First-principles data

We ran DFT-r2SCAN on K2CeCu2S4 (No. 12) and found that its unit cell volume (18 atoms) is 405.7 Å³.

We ran DFT-r2SCAN on Sc8C2O (No. 12) and found that its volume of the conventional unit cell (22 atoms) is 400.4 Å³ and its volume per atom is 18.20 Å³.

We ran vdW-DF-cx on Pt5Au (No. 123) and found that its cell volume (6 atoms) is 93.24 Å³ and its volume per atom is 15.54 Å³.

We ran DFT-r2SCAN on Sr2CuAl (No. 160) and found that its conventional cell volume (hexagonal axes, 12 atoms) is 413.8 Å³.

We ran DFT-PBE on SnGe2Pb2 (No. 160) and found that its conventional cell volume (hexagonal axes, 30 atoms) is 1020 Å³ and its volume per atom is 34.01 Å³.

When ZnHfN2 (No. 156) is calculated with DFT-PBEsol, the cell volume is 47.52 Å³ and the number of formula units Z is 1.

When Ba(IO3)2·H2O (No. 15) is calculated with DFT-PBE, the cell volume (Z = 4) is 763.7 Å³ and the volume per atom is 15.91 Å³.

When CsLaCdS3 (No. 63) is calculated with DFT-PBEsol, the cell volume is 720.8 Å³ and the number of atoms in the cell is 24.